Calculated properties

| crystal | space group | theory | result |
|---|---|---|---|
| TiVAl | P6_3/mmc, hexagonal | r2SCAN | ρλ along the worst axis 88.5 ×10⁻¹⁶ Ω m² |
| Ti5Si2As | I4/mcm | r2SCAN | ρλ along the worst axis 17.0 ×10⁻¹⁶ Ω m² |
| SrAu2SnGe | P4/nmm, tetragonal | r2SCAN | ρλ along the worst axis 19.0 ×10⁻¹⁶ Ω m² |
| Sc2Mg2CuAuZn2 | P-4m2, tetragonal | r2SCAN | ρλ along the worst axis 12.7 ×10⁻¹⁶ Ω m² |
| YbFe4Al8 | I4/mmm, tetragonal | r2SCAN | ρλ along the worst axis 24.7 ×10⁻¹⁶ Ω m²; spin polarisation of the current 21 % |
| Sc2CoRhGa4 | Amm2, orthorhombic | r2SCAN | ρλ along the worst axis 20.8 ×10⁻¹⁶ Ω m² |
| FeAlB | Pmma | r2SCAN | ρλ along the worst axis 30.1 ×10⁻¹⁶ Ω m²; spin polarisation of the current 10 % |
| La3N2S | P-3m1 | r2SCAN | ρλ along the worst axis 117 ×10⁻¹⁶ Ω m² |
| Pu2SbTe | P4/mmm, tetragonal | r2SCAN+rVV10 | ρλ along the worst axis 44.4 ×10⁻¹⁶ Ω m²; spin polarisation of the current 75 % |
| Hf2Co3Ir | R-3m | r2SCAN | ρλ along the worst axis 23.0 ×10⁻¹⁶ Ω m²; spin polarisation of the current 30 % |
| Pt7GaGe2 | I4/mmm, tetragonal | r2SCAN | ρλ along the worst axis 18.1 ×10⁻¹⁶ Ω m² |
| YNi6As4 | P-6m2, hexagonal | r2SCAN | ρλ along the worst axis 21.9 ×10⁻¹⁶ Ω m² |
| orthorhombic cobalt diantimonide | - | r2SCAN | ρλ along the worst axis 56.1 ×10⁻¹⁶ Ω m² |
| Y3Sc | Pmm2, orthorhombic | r2SCAN | ρλ along the worst axis 33.8 ×10⁻¹⁶ Ω m²; spin polarisation of the current 2 % |
| Y4GePS2 | P2/m | r2SCAN | ρλ along the worst axis 26.6 ×10⁻¹⁶ Ω m² |
| Ba2Ga3Al4Si | P-4m2, tetragonal | r2SCAN | ρλ along the worst axis 104 ×10⁻¹⁶ Ω m² |
| CoRu4Ir4 | I4/mmm, tetragonal | r2SCAN | ρλ along the worst axis 7.47 ×10⁻¹⁶ Ω m²; spin polarisation of the current -31 % |
| Sr4Rh | Cmce, orthorhombic | r2SCAN+rVV10 | ρλ along the worst axis 33.2 ×10⁻¹⁶ Ω m² |
| GaSnSe2 | I4/mcm, tetragonal | r2SCAN+rVV10 | ρλ along the worst axis 41.1 ×10⁻¹⁶ Ω m² |
| RuPdGa2 | P4/mmm, tetragonal | r2SCAN | ρλ along the worst axis 14.2 ×10⁻¹⁶ Ω m² |
| NbPt2Se3 | P2_1/m, monoclinic | r2SCAN+rVV10 | ρλ along the worst axis 130 ×10⁻¹⁶ Ω m² |
| Hf2AlB6 | P6/mmm, hexagonal | r2SCAN | ρλ along the worst axis 15.4 ×10⁻¹⁶ Ω m² |
| PdAuSn4 | P4/mmm, tetragonal | r2SCAN | ρλ along the worst axis 11.7 ×10⁻¹⁶ Ω m² |
| Ca2Mg3Ag2 | C2/m | r2SCAN | ρλ along the worst axis 20.8 ×10⁻¹⁶ Ω m² |